Simulation summary

DFT (r2SCAN) run on KNaNpO3 [Pmma, no. 51] finished: mean atomic volume = 19 Å³/atom
hybrid DFT (HSE06) run on RbAgF2 [R-3m, no. 166] finished: theoretical direct gap E_g,dir = 5.354 eV
DFT (r2SCAN) run on Ti5Rh6Al [Immm, no. 71] finished: net magnetization = 0.0 μ_B/atom
DFT (r2SCAN) run on Sr2CaF6 [Immm, no. 71] finished: shear modulus of elasticity = 36.8 GPa, E-modulus = 95.6 GPa, Poisson's ratio (μ) = 0.30, mass per unit volume = 3.99 g/cm3, bulk modulus = 78.7 GPa, A_U = 0.14
hybrid DFT (HSE06) run on Bi14O16(SeO4)5 [C2], Zr on Bi's site, site 4c at 0.03 0.0 0.32 finished: ε(+/-) − E_v = 2.11 eV, E_c − ε(+/-) = 1.75 eV
DFT (LDA) run on Ba4BiSe2 [I41/amd, no. 141], substitutional lanthanum on the barium site (LaBa), 1 in 16 finished: density of states N(E) averaged over approximately E_F ± 0.4 eV = 0.754 states/eV per atom
hybrid DFT (HSE06) run on Hf2B3(100) slab [Cmcm, no. 63], 6.9 Å film finished: density of states N(E) averaged over approximately E_F ± 0.2 eV = 0.405 states/eV per atom
DFT (r2SCAN) run on xenotime thulium orthophosphate (remark: 4f levels left out) finished: theoretical energy gap = 7.0 eV
DFT (r2SCAN) run on BaRuF6 [P-1] finished: theoretical minimum direct energy gap = 0.62 eV
DD-RSH-CAM run on C2H2N6O4 [P21/c, no. 14] finished: theoretical energy gap = 7.4 eV
r2SCAN + SOC run on BiSb3Te3S3 [Cm, no. 8], CB electrons (remark: The undoped crystal's own electrons and holes change the coefficient by 10 μV/K or more up to 10¹⁹ per cm³ at 600 K and up to 10¹⁹ at 900 K, and the second set's often at heavier doping and lower temperature too. Those values hang on the gap, and on giving electrons and holes the same relaxation time. r2SCAN usually makes a gap too narrow. HSE06 gives these bands a gap of 0.27 eV) finished: 900 K Seebeck coefficient when doped to 1e+18 carriers per cubic centimeter = -36 uV/K, 900 K Seebeck coefficient when doped to 1e+19 carriers per cubic centimeter = -145 uV/K, 900 K Seebeck coefficient when doped to 1e+20 carriers per cubic centimeter = -149 uV/K
r2SCAN+U+rVV10 run on KTiCl3 [P1], (01-1) surface, ending in K2Cl3 over K and, on the other side, ending in K3Cl3 over Cl finished: average surface energy = 0.18 J/m^2, mean direction-averaged surface stress (tensile positive) = 0.0 N/m
r2SCAN+rVV10 run on Tl5PS4Cl2 [Amm2, no. 38] finished: number of 6s electrons per thallium atom in filled states = 1.9, centroid of the occupied Tl 6s PDOS (E_VBM = 0) = -4.16 eV, number of 6p electrons per thallium atom in filled states = 0.9, number of 3p electrons per phosphorus atom in filled states = 2.8, number of 3p electrons per sulfur atom in filled states = 4.5, centroid of the occupied S 3p PDOS (E_VBM = 0) = -2.42 eV
r2SCAN + SOC run on ScGaAl2O6 [C2/c], holes finished: 300 K Seebeck coefficient when doped to 1e+18 carriers per cubic centimeter = 676 uV/K, 300 K Seebeck coefficient when doped to 1e+19 carriers per cubic centimeter = 478 uV/K, 300 K Seebeck coefficient when doped to 1e+20 carriers per cubic centimeter = 285 uV/K, 300 K Seebeck coefficient when doped to 1e+21 carriers per cubic centimeter = 124 uV/K
revPBE+D3 run on geikielite (magnesium metatitanate) finished: highest zone-center phonon frequency with LO-TO splitting = 800 cm^-1
r2SCAN+rVV10 run on CaZrSb [P4/nmm, no. 129] finished: colour parameter L* = 66, a* = -3, b* (CIELAB color) = -5, chroma C* = 5